## Cu2NiO4 (C2/c)
r²SCAN results
max. atomic moment: 1.53 μB
Js: 0.00 T
energy gain of the FM state over the most stable alternative spin configuration: -25 meV per magnetic atom

## Fe2NiB (Pnma)
r²SCAN results
max. atomic moment: 2.51 μB
Js: 1.55 T
magnitude of the spin polarisation P at the Fermi energy: 36 %
energy gain of the FM state over the most stable alternative spin configuration: 109 meV per magnetic atom

## LiFe2CrV2O8 (C222_1)
r²SCAN+U results
max. atomic moment: 3.73 μB
Js: 0.24 T
energy gain of the FM state over the most stable alternative spin configuration: -159 meV per magnetic atom

## Sn11AsS24 (R-3)
r²SCAN+rVV10 results
remark: the magnetic order is undecided
max. atomic moment: 0.13 μB
Js: 0.01 T

## ThN (P4/nmm)
r²SCAN results
remark: the magnetic order is undecided
max. atomic moment: 0.07 μB
Js: 0.14 T
magnitude of the spin polarisation P at the Fermi energy: 12 %

## CeFe2BeB5 (Imm2)
r²SCAN results
max. atomic moment: 1.79 μB
Js: 0.00 T
magnitude of the spin polarisation P at the Fermi energy: 0.00 %
energy gain of the FM state over the most stable alternative spin configuration: -33 meV per magnetic atom

## CuNi4Se5 (Pmma)
r²SCAN+rVV10 results
max. atomic moment: 1.05 μB
Js: 0.00 T
magnitude of the spin polarisation P at the Fermi energy: 0.00 %

## Ni4Pd6H (Cmmm)
r²SCAN results
max. atomic moment: 1.06 μB
Js: 0.43 T
magnitude of the spin polarisation P at the Fermi energy: 77 %
energy gain of the FM state over the most stable alternative spin configuration: 15.4 meV per magnetic atom